Simulation summary

Within r²SCAN, KCsGe2P2 [P3m1, #156] is found to have a cell volume V of 162.1 Å³ and a number of atoms in the cell of 6.
SnC [P63mc] was studied in PBE, where its cell volume V equals 130.9 Å³ and its number of atoms in the cell equals 8.
Within MS-B86bl, tellurium [P3121, #152] is found to have a unit cell volume (3 atoms) of 101.3 Å³.
Within r²SCAN, ZrBeC [P63/mmc] is found to have a unit cell volume of 124.8 Å³ and a number of formula units Z of 4.
Within LDA, YMgTlCl6 [P312, #149] is found to have a conventional cell volume of 245.2 Å³, a number of atoms in the cell of 9 and a volume per atom of 27.25 Å³.
marcasite-type manganese diantimonide was studied in r²SCAN, where its volume of the unit cell equals 144.7 Å³ and its number of formula units Z equals 2.
Within LDA, AlSrGe [P-6m2, #187] is found to have a volume of the conventional unit cell of 71.43 Å³ and a number of formula units Z of 1.
Ti3AlN [Pm-3m] was studied in WC, where its unit-cell volume equals 68.46 Å³ and its number of atoms in the cell equals 5.